Calculated properties

At the r2SCAN level, intermetallic Pd12Cu3Ag (#123) shows a minimum Pd–Cu interatomic distance of 2.70 Å, a first-neighbor distance r(Pd–Pd) of 2.71 Å and a minimum Pd–Ag interatomic distance of 2.74 Å.
According to r2SCAN, intermetallic CrPd (#62) has a minimum Cr–Pd interatomic distance of 2.70 Å.
According to r2SCAN, Yb2O2Se (#164) has a minimum Yb–O interatomic distance of 2.23 Å and a minimum Yb–Se interatomic distance of 2.96 Å.
At the r2SCAN level, KSr4(BO3)3 (Ama2) shows a minimum B–O interatomic distance of 1.36 Å, a minimum Sr–O interatomic distance of 2.51 Å and a minimum K–O interatomic distance of 2.85 Å.
According to r2SCAN, copper nickel oxide (CuNi2O4) (#227) has a minimum Cu–O interatomic distance of 1.93 Å and a minimum Ni–O interatomic distance of 1.93 Å.
At the r2SCAN level, intermetallic Sc4NiPt2Ag (#166) shows a minimum Sc–Ni interatomic distance of 2.74 Å, a minimum Sc–Pt interatomic distance of 2.75 Å and a minimum Sc–Ag interatomic distance of 2.88 Å.
According to r2SCAN, intermetallic Zr5CoAu2 (#55) has a minimum Zr–Co interatomic distance of 2.50 Å and a minimum Zr–Au interatomic distance of 2.80 Å.
At the r²SCAN+rVV10 level, C9H11Br2NO2 (#2) shows a minimum H–O interatomic distance of 1.00 Å, a minimum C–H interatomic distance of 1.09 Å, a minimum C–O interatomic distance of 1.20 Å, a minimum C–N interatomic distance of 1.47 Å, a first-neighbor distance r(C–C) of 1.51 Å and a minimum C–Br interatomic distance of 1.94 Å.
According to r2SCAN, intermetallic Mg6PdZn (#139) has a minimum Mg–Pd interatomic distance of 2.77 Å, a minimum Mg–Zn interatomic distance of 2.77 Å and a first-neighbor distance r(Mg–Mg) of 3.07 Å.
At the r2SCAN level, intermetallic La2Zn (#12) shows a first-neighbor distance r(Zn–Zn) of 2.82 Å and a minimum La–Zn interatomic distance of 3.17 Å.
According to r2SCAN, FeRu2Rh9 (P4/mmm) has a minimum Ru–Rh interatomic distance of 2.65 Å, a first-neighbor distance r(Rh–Rh) of 2.67 Å and a minimum Fe–Rh interatomic distance of 2.68 Å.
At the r²SCAN+rVV10 level, calcium yttrium scandium telluride (Ca2YScTe4) (#10) shows a minimum Sc–Te interatomic distance of 3.00 Å, a minimum Y–Te interatomic distance of 3.06 Å and a minimum Ca–Te interatomic distance of 3.09 Å.
According to r2SCAN, vanadium tungsten arsenide (VWAs4) (#8) has a first-neighbor distance r(As–As) of 2.44 Å, a minimum V–As interatomic distance of 2.53 Å and a minimum W–As interatomic distance of 2.58 Å.
According to r2SCAN, intermetallic ScTaRuRh (#216) has a minimum Sc–Rh interatomic distance of 2.75 Å, a minimum Sc–Ru interatomic distance of 2.75 Å and a minimum Ta–Ru interatomic distance of 2.75 Å.
At the r2SCAN level, Sr2Zn4SnSi3 (P-4m2) shows a minimum Zn–Si interatomic distance of 2.42 Å, a minimum Zn–Sn interatomic distance of 2.68 Å and a minimum Sr–Si interatomic distance of 3.31 Å.
According to r²SCAN+rVV10, TlPb2Cl5 (P21/c) has a minimum Pb–Cl interatomic distance of 2.87 Å and a minimum Tl–Cl interatomic distance of 3.15 Å.
At the r2SCAN level, calcium ruthenium oxide (Ca2Ru2O7) (#227) shows a minimum Ru–O interatomic distance of 1.93 Å and a minimum Ca–O interatomic distance of 2.21 Å.
At the r²SCAN+rVV10 level, Sr4PbI4 (C2/m) shows a minimum Sr–Pb interatomic distance of 3.17 Å and a minimum Sr–I interatomic distance of 3.36 Å.
At the r2SCAN level, intermetallic Mg2InSn3 (#65) shows a minimum In–Sn interatomic distance of 3.11 Å and a minimum Mg–Sn interatomic distance of 3.12 Å.
According to r2SCAN, intermetallic Ti2Al3 (#83) has a minimum Ti–Al interatomic distance of 2.69 Å and a first-neighbor distance r(Al–Al) of 2.71 Å.
According to r2SCAN, SrTaO2N (Ima2) has a minimum Ta–N interatomic distance of 1.96 Å, a minimum Ta–O interatomic distance of 1.98 Å and a minimum Sr–O interatomic distance of 2.59 Å.
According to r2SCAN, InHf4SiC2 (#187) has a minimum Hf–C interatomic distance of 2.26 Å, a minimum Hf–Si interatomic distance of 2.81 Å and a minimum Hf–In interatomic distance of 3.12 Å.
At the r²SCAN+rVV10 level, ordered BBr0.5Cl2.5 (#6) shows a minimum B–Cl interatomic distance of 1.74 Å and a minimum B–Br interatomic distance of 1.90 Å.
At the r2SCAN level, hafnium titanium palladium arsenide (HfTi2Pd4As4) (#6) shows a minimum Pd–As interatomic distance of 2.44 Å, a minimum Ti–As interatomic distance of 2.53 Å and a minimum Hf–As interatomic distance of 2.70 Å.